DFT-HSE06 run on PbZrO₄ in P2/c finished: calculated minimum direct band gap = 3.43 eV, calculated electronic band gap Eg with SOC included = 3.29 eV
DFT-r2SCAN run on TiMo₃N₄ in Pm-3m finished: magnitude of the Mo quadrupole coupling constant = 2.01 MHz, highest ν_NQR(Mo) = 0.581 MHz
DFT-PBEsol run on Ti₃N₄ in R-3m finished: modulus of rigidity (Hill average) = 71.18 GPa, aggregate Young's modulus Y (VRH) = 193.9 GPa, elastic stiffness c11 = 401.9 GPa, elastic stiffness c12 = 209.9 GPa, elastic stiffness c13 = 151.3 GPa, elastic stiffness c33 = 315.4 GPa
r²SCAN+U+rVV10 run on C₆H₂₀CuNiO₁₆ in P-1 finished: Curie–Weiss temperature = -0.15 K
HSE06 + spin-orbit coupling run on Pb₂ZrTiO₆ in Cm, p-type carriers finished: maximum power factor per unit relaxation time (PF/τ) for Seebeck magnitudes ≥ 100 μV/K at 300 K = 3.6 ×10¹⁰ W/(m K² s), maximum power factor per unit relaxation time (PF/τ) for Seebeck magnitudes ≥ 100 μV/K at 600 K = 32 ×10¹⁰ W/(m K² s)
DFT-HSE06 run on Ir₅Rh₄ (010) surface in Immm, 8.1 Å film finished: average DOS within approximately ±0.2 eV of the Fermi level = 0.980 states/eV per atom
DFT-r2SCAN run on Lu₃As₂Se in P-3m1 finished: plasma frequency = 4.20 eV, r.m.s. Fermi speed = 8.28 ×10⁵ m/s, ρ0λ product = 23.6 ×10⁻¹⁶ Ω m², plasma frequency along the direction where it is lowest = 3.50 eV, ħω_p (max) = 4.51 eV, product of resistivity and electron mean free path along the most favourable axis = 20.7 ×10⁻¹⁶ Ω m²
DFT-PBEsol run on Ba₂CuOsO₆ in I4/m finished: average DOS within approximately ±0.2 eV of the Fermi level = 0.716 states/eV per atom, spin polarization near the Fermi level = 47.67 %, maximum local spin moment = 0.503 μB
BLYP run on LaRhNi in Imma (remark: doubtful: it includes the strain energy of another functional's geometry) finished: enthalpy of formation = -0.52 eV/atom
r²SCAN+rVV10 run on Sr₂GaGeTe₅ in Cmc2₁ finished: per-atom electron population of the occupied Te(5s) states = 1.8, occupied Te 5s band center relative to the Fermi level = -10.71 eV, per-atom electron population of the occupied Te(5p) states = 4.7, occupied Te 5p band center relative to the Fermi level = -2.08 eV
DFT-r2SCAN run on Er₃Pd₂₀P₆ in Fm-3m finished: plasma frequency = 2.82 eV, r.m.s. Fermi speed = 3.36 ×10⁵ m/s, ρ0λ product = 22.0 ×10⁻¹⁶ Ω m²
r²SCAN+rVV10 with HSE06 band edges run on P-3m1 SrMg2Bi2(0001) on F-43m GaAs(111)B finished: conduction band discontinuity ΔEc (positive if higher in SrMg₂Bi₂) = -0.60 eV
DFT-HSE06 run on MgCdO₂ in R-3m finished: calculated Eg = 2.87 eV
DFT-r2SCAN run on Cu₆AuAl in P-6m2 finished: spectral width of the hyperbolic regime = 0.00 eV, mean imaginary part of the interband dielectric function from 800 to 2500 nm = 37
DFT-r2SCAN run on TaPd₂ in Immm finished: mass per unit volume = 14.03 g/cm^3, signed distance to the hull of all other phases (positive above) = -11 meV per atom, cohesive energy = 5.82 eV/atom, DOS at the Fermi level = 0.57 per eV per atom
r²SCAN+DMFT at 600 K with a fixed double counting run on Y6Co13Cu5 in Amm2 finished: minimum of the magnetic-ion character at the VBM and at the CBM (DMFT, 0 if gapless or if the gap is set by a wide band) = 0.00 %